TaAg<sub>5</sub>Zn<sub>4</sub> (space group P4/mmm)
functional: r2SCAN+rVV10
conventional cell volume (10 atoms): 156.3 Å³

Cd<sub>4</sub>SbAsBr<sub>2</sub> (space group I-4)
functional: r2SCAN meta-GGA
conventional cell volume (Z = 2): 530.3 Å³

LiPb (space group Amm2)
functional: PBE+D3(BJ)
conventional cell volume: 91.99 Å³
number of formula units Z: 2

B<sub>4</sub>N<sub>3</sub>P (space group Cm)
functional: GGA-PBE
conventional cell volume (Z = 2): 119.0 Å³

Fe<sub>5</sub>In (space group Cmmm)
functional: HSE06 hybrid DFT
conventional cell volume (Z = 2): 167.6 Å³

ZrMo<sub>2</sub>N<sub>4</sub> (space group Pnnm)
functional: r2SCAN meta-GGA
conventional cell volume (Z = 2): 159.3 Å³

V<sub>2</sub>O<sub>5</sub>·3H<sub>2</sub>O (space group P1)
functional: r2SCAN+rVV10
conventional cell volume: 487.7 Å³
number of atoms in the cell: 48

NbZrTa2Si2 (space group I4mm)
functional: GGA-PBEsol
conventional cell volume: 204.8 Å³
number of atoms in the cell: 12

CsPbF<sub>3</sub> (space group R3c)
functional: r2SCAN meta-GGA
conventional cell volume (hexagonal axes): 661.0 Å³
number of atoms in the cell: 30

WAlS<sub>4</sub> (space group C2/m)
functional: rev-vdW-DF2
conventional cell volume (Z = 4): 441.9 Å³

ZnMo<sub>8</sub>O<sub>10</sub> (space group I4<sub>1</sub>)
functional: r2SCAN+U
conventional cell volume: 941.6 Å³
number of formula units Z: 4

GaB<sub>2</sub>As<sub>2</sub>Sb (space group P3m1)
functional: DFT-LDA
conventional cell volume: 105.2 Å³
number of formula units Z: 1

KIn<sub>4</sub> (space group I4/mmm)
functional: r2SCAN meta-GGA
conventional cell volume: 299.5 Å³
number of atoms in the cell: 10
volume per atom: 29.95 Å³

Rb<sub>2</sub>CuMnCl<sub>6</sub> (space group P-3m1)
functional: GGA-PBEsol
remark: doubtful
conventional cell volume: 242.0 Å³
number of atoms in the cell: 10
volume per atom: 24.20 Å³

MgCdZn4O6 (space group R3)
functional: GGA-PBE
conventional cell volume (hexagonal axes, Z = 3): 469.8 Å³

Ta<sub>3</sub>SiN (space group Cmcm)
functional: r2SCAN meta-GGA
conventional cell volume (20 atoms): 277.6 Å³